Crystal & Space group & Method & Remark & Result \\
\hline
BaSO4 & I-4 & r²SCAN & - & net magnetic moment 0.00 μB per formula unit \\
Fr₂CeAgI₆ & Fm3̄m & r2SCAN+U & - & total magnetic moment per formula unit 1.0 μB \\
K₃Mo₁₀O₃₀ & C2/m & GGA-PBE & - & magnetic moment per formula unit 0.00 μB \\
Rb₈Pt₃O₈ & C2/m & r2SCAN+rVV10 & - & magnetic moment 0.00 μB per formula unit \\
Mo₄Mn₂Ru₇ & R3̄m & GGA-PBE & - & total magnetic moment 0.00 μB/formula unit \\
Ni₅Pt₆ & R3̄m & r²SCAN & the magnetic order is undecided & net magnetic moment per formula unit 0.00 μB \\
Rb₂PbTe₂ & Ibam & r²SCAN & - & net moment per formula unit 0.00 μB \\
MgCoO₂ & P2₁/m & r2SCAN+U & - & total spin moment 0.00 μB/formula unit \\
MgInF₅ & C2/c & r2SCAN+rVV10 & - & total magnetic moment 0.00 μB per formula unit \\
CoPtO2 & R-3m & r2SCAN+rVV10 & - & total spin moment per formula unit 0.00 μB \\
Fe₃RuZn₁₂ & Amm2 & r²SCAN & not the ground state & net moment 6.10 μB per formula unit \\
LiAgO & I4/mmm & r2SCAN+rVV10 & - & magnetic moment 0.00 μB per formula unit \\